## Fe4 Hf1 Si2 [Pnnm, No. 58]
r2SCAN results
magnetic moment per atom: 0.00 μ_B/atom

## Al72 N24 O71 Po1 [Cm, No. 8]
r2SCAN results
magnetic moment per atom: 0.00 μ_B/atom

## Al2 As2 Ir3 Pd2 Rb1 Zr2 [P-3m1, No. 164]
r2SCAN results
magnetic moment per atom: 0.00 μ_B/atom

## C1 N1 Na1 S1 [Pnma, No. 62]
r2SCAN results
magnetic moment per atom: 0.00 μ_B/atom

## Co4 Pd1 Pt1 [P3m1, No. 156]
PBEsol results
magnetic moment per atom: 1.24 μ_B/atom

## Cu1 Mg2 [Fddd, No. 70]
r2SCAN results
magnetic moment per atom: 0.00 μ_B/atom

## As3 Ca1 Na1 O9 [P-1, No. 2]
r2SCAN+rVV10 results
magnetic moment per atom: 0.00 μ_B/atom

## Ba15 Ca1 Hf4 O48 Ti12 [R3m, No. 160]
HSE06 results
magnetic moment per atom: 0.00 μ_B/atom